According to DFT (LDA), tetragonal GaBAs2 [No. 115] has a unit-cell volume (Z = 1) of 70.00 Å³.
According to DFT-r2SCAN, tetragonal Bi2TmO4I [No. 123] has a volume of the conventional unit cell (Z = 1) of 145.7 Å³.
According to SCAN+rVV10, Ra2Sn [Fm-3m] has a unit-cell volume of 621.6 Å³ and a number of atoms in the cell of 12.
At the r2SCAN+U level, monoclinic Mn4Sr7O13 [No. 14] shows a unit cell volume (48 atoms) of 676.8 Å³.
At the PET-OMAD-S (machine-learned potential) level, pyrite-type RhSe2 [Pa-3] shows a cell volume V (12 atoms) of 214.5 Å³.
According to DFT-r2SCAN, monoclinic GaIn4As3Sb2 [No. 8] has a unit cell volume of 595.2 Å³, a number of formula units Z of 2 and a volume per atom of 29.76 Å³.
At the SCAN level, monoclinic ZnCdMg4S6 [No. 10] shows a volume of the conventional unit cell (12 atoms) of 212.6 Å³.
According to DFT-PBE, β-lithium gallium oxide has a unit cell volume of 178.4 Å³, a number of formula units Z of 4 and a volume per atom of 11.15 Å³.